First-principles data

Calculations on electron carriers in TeSe5 [C2, no. 5] with HSE06 + spin-orbit coupling yield a thermoelectric power at 300 K and a carrier density of 1e+18 cm⁻³ of -360 μV K⁻¹, a thermoelectric power at 300 K and a carrier density of 1e+19 cm⁻³ of -177 μV K⁻¹, a thermoelectric power at 300 K and a carrier density of 1e+20 cm⁻³ of -68 μV K⁻¹ and a thermoelectric power at 300 K and a carrier density of 1e+21 cm⁻³ of -45 μV K⁻¹. With r2SCAN + spin-orbit coupling, we obtain for electrons in La3BiO7 [Cmcm] a thermoelectric power at 300 K and a carrier density of 1e+18 cm⁻³ of -471 μV K⁻¹, a thermoelectric power at 300 K and a carrier density of 1e+19 cm⁻³ of -276 μV K⁻¹, a thermoelectric power at 300 K and a carrier density of 1e+20 cm⁻³ of -109 μV K⁻¹ and a thermoelectric power at 300 K and a carrier density of 1e+21 cm⁻³ of -31 μV K⁻¹. With r2SCAN + spin-orbit coupling, we obtain for electron carriers in Ba2MgB2O6 [R-3m, no. 166] a thermoelectric power at 300 K and a carrier density of 1e+18 cm⁻³ of -608 μV K⁻¹, a thermoelectric power at 300 K and a carrier density of 1e+19 cm⁻³ of -410 μV K⁻¹, a thermoelectric power at 300 K and a carrier density of 1e+20 cm⁻³ of -215 μV K⁻¹ and a thermoelectric power at 300 K and a carrier density of 1e+21 cm⁻³ of -53 μV K⁻¹. With r2SCAN + spin-orbit coupling, we obtain for p-type conduction in AlLiNa2P2 [Cmce, no. 64] a thermoelectric power at 300 K and a carrier density of 1e+18 cm⁻³ of 643 μV K⁻¹, a thermoelectric power at 300 K and a carrier density of 1e+19 cm⁻³ of 445 μV K⁻¹, a thermoelectric power at 300 K and a carrier density of 1e+20 cm⁻³ of 252 μV K⁻¹ and a thermoelectric power at 300 K and a carrier density of 1e+21 cm⁻³ of 87 μV K⁻¹.